tetragonal Al₃Ti (I4/mmm, No. 139), on the lattice of CrAl3; PBEsol+SOC; density of states within about 0.4 eV of the Fermi level 0.520 states/eV per atom
Zr8FeCoZn2 (I4/mmm); LDA; density of states within about 0.4 eV of the Fermi level 0.918 states/eV per atom; spin polarisation near the Fermi level -5.73 %; largest spin moment on one atom 0.637 μB
SrCr2As2 (I4/mmm), neutral Cr interstitial, 25-atom cell; PBEsol (remark: not the ground state; doubtful); density of states within about 0.4 eV of the Fermi level 0.828 states/eV per atom; spin polarisation near the Fermi level 9.36 %; net spin moment of the cell 14.14 μB; largest spin moment on one atom 1.890 μB
rhombohedral GaAl₃Cu₂O₈ (R3̄m, No. 166); r²SCAN (remark: doubtful: the cell's symmetry or starting geometry may have kept it from a lower structure); density of states within about 0.4 eV of the Fermi level 0.331 states/eV per atom; highest zone-centre vibration of the computed cell 736.4 cm⁻¹